## YHfGe4 [Amm2]
r2SCAN meta-GGA results
ρλ along the worst axis: 55.8 ×10⁻¹⁶ Ω m²

## Br4 Li1 Ru1 [I-4]
SevenNet-0 (machine-learned potential) results
remark: without LO-TO splitting
maximum zone-center phonon frequency (no LO-TO splitting): 245 cm-1

## Ga1 Sc4 Zn1 [P21/m]
r2SCAN meta-GGA results
average partial charge on scandium by Bader partitioning: 1.26 e
average partial charge on zinc by Bader partitioning: -2.53 e
average partial charge on gallium by Bader partitioning: -2.52 e

## TaIr [Pm-3m]
PET-OMat-S (machine-learned potential) results
remark: doubtful: the cell is unstable against strain in DFT
elastic stiffness coefficient c11: 50.99 GPa
elastic stiffness coefficient c12: 345.9 GPa
elastic stiffness coefficient c44: 29.19 GPa

## Co2 O7 V2 [C2/c]
HSE12s results
hole effective mass (harmonic mean over directions): 2.663 m₀
highest spin moment of any atom: 2.662 Bohr magnetons

## CsFeF3 [Cmmm]
r²SCAN+U results
CBM effective mass: 32.00 m₀

## Ag1 Pd5 Y3 [P63/mcm]
r2SCAN meta-GGA results
average partial charge on yttrium by Bader partitioning: 1.75 e
average partial charge on palladium by Bader partitioning: -0.99 e
average partial charge on silver by Bader partitioning: -0.30 e

## Fe2 Mn2 Ni5 Pd1 [Pmmm]
BEEF-vdW results
net magnetic moment μ: 1.58 μB/atom

## Mg1 O4 Zn1 Zr1 (110) surface [Imma], outermost layer a half-occupied layer of Zn, subsurface MgZrO4, from the bulk band edges
r2SCAN meta-GGA results
VBM depth below vacuum: 5.95 eV

## Ba6 Br2 Cl1 N3 [C2/m]
r²SCAN+rVV10 results
average partial charge on barium by Bader partitioning: 1.35 e
average partial charge on nitrogen by Bader partitioning: -1.86 e
average partial charge on bromine by Bader partitioning: -0.82 e
average partial charge on chlorine by Bader partitioning: -0.85 e

## Fe1 Ge1 S1 [P21/c]
r2SCAN meta-GGA results
electron effective mass me* at 6° from a: 1.2 m₀
conduction-band effective mass at 6° from the normal to the (001) plane: 1.2 m₀
me*[010]: 3.3 m₀

## F2 N1 P1 [Cmc21], F vacancy defect (VF)
r²SCAN+rVV10 with HSE06 band edges results
remark: further charges may be stable
(1+/0) charge transition level above the VBM: 2.03 eV
(1+/0) charge transition level below the CBM: 5.63 eV
(0/1−) charge transition level above the VBM: 4.03 eV
(0/1−) charge transition level below the CBM: 3.63 eV

## Bi1 La2 Te6 Tl3 [C2/m]
r²SCAN+rVV10 results
formation energy: -0.98 eV atom⁻¹

## Au1 Na1 S2 [P4/mbm]
DFT (PBEsol) results
lowest zone-centre optic mode frequency (negative when imaginary): -30.85 cm-1

## In1 Ru4 Zr3 [R-3m]
r2SCAN meta-GGA results
real part of the dielectric function at 633 nm: 15
imaginary part of the relative permittivity at 633 nm: 19

## Hf1 Y1 Zn2 [P4/mmm]
r2SCAN meta-GGA results
volume per atom: 19.9 Å³ per atom